DFT results

Compound & Symmetry & Case & Functional & Result & observed \\
\hline
Ta2VSiC & Cmcm, No. 63 & - & r²SCAN & ρ_calc 11.23 g/cm3; energy above the convex hull of competing phases 42 meV/atom; atomization energy per atom 7.23 eV atom⁻¹; density of states at the Fermi level 0.44 per eV per atom & - \\
Rh3Sn2Ge2 & I213 & - & r²SCAN & ρ_calc 9.16 g/cm3; atomization energy per atom 4.62 eV atom⁻¹; density of states at the Fermi level 0.467 per eV per atom & - \\
LuAl & Pm-3m & - & r²SCAN & ρ_calc 7.88 g/cm3; energy above the convex hull of competing phases 31 meV/atom; atomization energy per atom 4.38 eV atom⁻¹; density of states at the Fermi level 0.37 per eV per atom & - \\
GdBi2AuO6 & P2/m & - & r²SCAN & ρ_calc 9.57 g/cm3; energy above the convex hull of competing phases -14 meV/atom; atomization energy per atom 4.58 eV atom⁻¹ & - \\
K2PdP2 & Cmcm, No. 63 & - & r²SCAN & ρ_calc 2.98 g/cm3; atomization energy per atom 3.15 eV atom⁻¹ & density = 3.142 g/cm³ (K2PdAs2 type, X-ray) \\
Na2TaNbO6 & R3, No. 146 & - & PBEsol & ρ_calc 5.805 g/cm3; mean nearest-neighbor separation 2.021 angstrom; unit cell dimension a 5.494 angstrom; lattice parameter c 13.65 angstrom; average distance from Na to its 6 nearest neighbors 2.509 angstrom & - \\
CsGaOBr2 & P-4, No. 81 & - & r²SCAN & ρ_calc 3.81 g/cm3; energy above the convex hull of competing phases 99 meV/atom; atomization energy per atom 3.51 eV atom⁻¹ & - \\
rhodium vanadate (RhVO4) & Cc, No. 9 & no spin & r²SCAN+rVV10 & ρ_calc 5.91 g/cm3; atomization energy per atom 5.58 eV atom⁻¹ & - \\
MoMnAs2 & P63/mmc, No. 194 & - & r²SCAN & ρ_calc 7.36 g/cm3; energy above the convex hull of competing phases 29 meV/atom; atomization energy per atom 4.00 eV atom⁻¹; density of states at the Fermi level 0.13 per eV per atom & - \\
CoFeO3 & Pna21, No. 33 & - & r²SCAN & ρ_calc 5.45 g/cm3; energy above the convex hull of competing phases 64 meV/atom; atomization energy per atom 5.03 eV atom⁻¹ & - \\
Lu5(BO3)3(CO3)3 & P3, No. 143 & - & r²SCAN & ρ_calc 5.62 g/cm3; energy above the convex hull of competing phases 41 meV/atom; atomization energy per atom 6.77 eV atom⁻¹ & - \\
LiTlI2 & I4/mcm & - & LDA & ρ_calc 6.45 g/cm3 & - \\
Ta3Sn & Pm-3m, No. 221 & - & PBEsol & ρ_calc 15.07 g/cm3; mean nearest-neighbor separation 2.954 angstrom; unit cell dimension a 4.177 angstrom; mean distance between the tantalum site and the 12 closest atoms 2.954 angstrom & - \\
NiOsAs4 & P2/m & - & r²SCAN & ρ_calc 9.09 g/cm3; energy above the convex hull of competing phases 48 meV/atom; atomization energy per atom 4.28 eV atom⁻¹; density of states at the Fermi level 0.42 per eV per atom & - \\
Ca3In2As4 & Pnnm, No. 58 & - & r²SCAN & ρ_calc 4.63 g/cm3; energy above the convex hull of competing phases -17 meV/atom; atomization energy per atom 3.54 eV atom⁻¹ & Ca3In2As4 (orthorhombic): density = 4.69 g/cm³ (calculated from X-ray cell) \\
SnNb3S6 & P-31m, No. 162 & - & r²SCAN & ρ_calc 4.87 g/cm3; energy above the convex hull of competing phases 83 meV/atom; atomization energy per atom 5.13 eV atom⁻¹; density of states at the Fermi level 0.26 per eV per atom & SnNb3S6 (hexagonal, Sn-intercalated NbS2): density = 4.707 g/cm³ (calculated from X-ray cell) \\